First-principles data

compound & space group & method & m*_DOS (electrons) [m₀] & Nc at 300 K [per cm³] & splitting between the lowest and second-lowest conduction bands [eV] & valence-band hole effective mass [m₀] & hole DOS mass mdh [m₀] & 300 K effective density of valence-band states NV [per cm³] \\
\hline
monoclinic K3Pm2AcSe6 & C2/m & r2SCAN+rVV10 & 1.2 & 3.2e+19 & 0.33 & 0.91 & 1.6 & 5e+19 \\